NaCa2TaO5 (Immm); vdW-DF3-opt2; minimum optical phonon frequency ω_min at the Γ point (imaginary modes negative): -92.32 cm⁻¹
tetragonal Sc2MgZrN (P4/mmm, tetragonal); r²SCAN; bare plasma frequency ω_pl: 3.06 eV; Fermi-surface rms average of v_F: 3.98 ×10⁵ m/s; ρ_0λ product: 21.2 ×10⁻¹⁶ Ω m²; lowest free-carrier plasma energy: 2.69 eV; plasma frequency along the direction where it is highest: 3.69 eV; best-axis ρλ: 14.9 ×10⁻¹⁶ Ω m²
rhombohedral Ba7Ru4O15Cl2 (R-3m, rhombohedral); r²SCAN; magnetization M: 0.07 μ_B/atom
Hf5Zn (Cmmm), (010) surface, 12.9 Å film; HSE06; N(E) within ~0.2 eV of E_F: 0.920 states/eV per atom
orthorhombic Sr4SeTe2S (Cmmm, orthorhombic); r²SCAN; heat of formation: -2.17 eV/atom
β-wolfram; r²SCAN; TCR at 300 K: 0.37 % per K; volume resistivity at 77 K: 1.8 micro-ohm cm; 300 K current-weighted mean free path of conduction electrons: 14 nm; transport relaxation time τ_tr (Drude model, 300 K): 19 fs; Wiedemann–Franz estimate of κ_e at T = 300 K: 58 W/(m·K); unscreened plasma energy ħω_pl: 4.4 eV [experiment: W (Im-3m): plasma energy 6.4 eV]
monoclinic PbCe2Br8 (C2/m, monoclinic); r2SCAN+rVV10; Br 4p PDOS per atom integrated over occupied states: 5.3; centre of gravity of the occupied Br 4p states with respect to the top of the valence band: -2.89 eV
hexagonal YPtZn (P-62m, hexagonal); r²SCAN; partial DOS of Y 4d states at E_F per eV and Y atom: 1.17; partial DOS of Pt 5d states at E_F per eV and Pt atom: 0.20; partial DOS of Zn 3d states at E_F per eV and Zn atom: 0.009